Calculated properties

Q: What does harmonic phonons (r²SCAN+U, with PBEsol+U's Born charges) give for Li2CuCoO4 (space group Imma, no. 74)?
A: The r2SCAN+U top-to-bottom frequency ratio of the first phonon gap (1 if gapless) is 1, the E_ZPE (r²SCAN+U) is 73.7 meV atom⁻¹, the S_vib (298 K, r2SCAN+U) is 113.6 J/(mol K) and the harmonic lattice specific heat at T = 298 K at the r²SCAN+U level is 146.4 J/(mol K).

Q: What does harmonic phonons (r²SCAN+U, with PBEsol+U's Born charges) give for LiCo3MoO5 (space group C2/c, no. 15)?
A: The r2SCAN+U top-to-bottom frequency ratio of the first phonon gap (1 if gapless) is 1, the E_ZPE (r²SCAN+U) is 58.2 meV atom⁻¹, the S_vib (298 K, r2SCAN+U) is 198 J/(mol K) and the harmonic lattice specific heat at T = 298 K at the r²SCAN+U level is 203 J/(mol K).

Task: estimate the harmonic phonons (r²SCAN+U, with PBEsol+U's Born charges) result for CoHfF6 (space group R-3).
Answer: r2SCAN+U top-to-bottom frequency ratio of the first phonon gap (1 if gapless) 1.38, E_ZPE (r²SCAN+U) 49.5 meV atom⁻¹, S_vib (298 K, r2SCAN+U) 212.0 J/(mol K) and harmonic lattice specific heat at T = 298 K at the r²SCAN+U level 168.8 J/(mol K)

Task: estimate the harmonic phonons (r²SCAN+U, with PBEsol+U's Born charges) result for Zn2VPO6 (space group R3, no. 146).
Answer: r2SCAN+U top-to-bottom frequency ratio of the first phonon gap (1 if gapless) 1.03, E_ZPE (r²SCAN+U) 76.8 meV atom⁻¹, S_vib (298 K, r2SCAN+U) 164 J/(mol K) and harmonic lattice specific heat at T = 298 K at the r²SCAN+U level 177 J/(mol K)

Task: estimate the harmonic phonons (r²SCAN+U, with PBEsol+U's Born charges) result for LiMnO2 (space group Pmmn).
Answer: r2SCAN+U top-to-bottom frequency ratio of the first phonon gap (1 if gapless) 1, E_ZPE (r²SCAN+U) 67.6 meV atom⁻¹, S_vib (298 K, r2SCAN+U) 68.8 J/(mol K) and harmonic lattice specific heat at T = 298 K at the r²SCAN+U level 76.4 J/(mol K)